{"formula": "hexagonal titanium copper aluminum carbide (Ti4CuAlC2)", "sg": "P-6m2, no. 187", "xc": "r²SCAN", "cell volume V [Å³]": 107.1, "number of formula units Z": 1, "volume per atom [Å³]": 13.39}
{"formula": "rhombohedral intermetallic CoPt2Cu", "sg": "R-3m, no. 166", "xc": "PET-OMat-S (machine-learned potential)", "unit cell volume (hexagonal axes) [Å³]": 165.1, "number of atoms in the cell": 12}
{"formula": "FeCo9Ni2", "sg": "P3m1", "xc": "HSE03", "volume of the unit cell [Å³]": 142.8, "number of formula units Z": 1}
{"formula": "rhombohedral CsIF6", "sg": "R-3, no. 148", "xc": "PBEsol", "unit cell volume (hexagonal axes, 24 atoms) [Å³]": 471.5}
{"formula": "tetragonal intermetallic MoPt6Ag", "sg": "P4/mmm, no. 123", "xc": "r²SCAN", "volume of the unit cell [Å³]": 123.2, "number of atoms in the cell": 8}
{"formula": "AgAuCl2", "sg": "R-3m", "xc": "PET-OMat-S (machine-learned potential)", "remark": "doubtful: it relaxed to a cell whose proportions differ from the given one's by over 8%", "volume of the conventional unit cell (hexagonal axes, Z = 3) [Å³]": 263.6, "volume per atom [Å³]": 21.97}
{"formula": "orthorhombic intermetallic PtAu", "sg": "Cmmm, no. 65", "xc": "PBEsol", "volume of the unit cell [Å³]": 64.32, "number of atoms in the cell": 4, "volume per atom [Å³]": 16.08}
{"formula": "tetragonal yttrium indium selenide (Y4InSe3)", "sg": "I4/mmm, no. 139", "xc": "PET-MAD-S 1.6 (machine-learned potential)", "unit cell volume (16 atoms) [Å³]": 415.4}
{"formula": "rhombohedral RbRh(SeO4)2", "sg": "R-3, no. 148", "xc": "r²SCAN", "unit-cell volume (hexagonal axes, Z = 3) [Å³]": 544.7}
{"formula": "HfTa2C3", "sg": "I4/mmm", "xc": "PET-OMat-S (machine-learned potential)", "volume of the conventional unit cell [Å³]": 139.3, "number of atoms in the cell": 12, "volume per atom [Å³]": 11.61}
{"formula": "tetragonal cesium rubidium telluride (CsRbTe)", "sg": "P4/nmm, no. 129", "xc": "rSCAN", "unit cell volume [Å³]": 336.6, "number of formula units Z": 2, "volume per atom [Å³]": 56.11}
{"formula": "hexagonal Na3Sb", "sg": "P63/mmc", "xc": "optB86b-vdW", "unit-cell volume [Å³]": 232.6, "number of atoms in the cell": 8}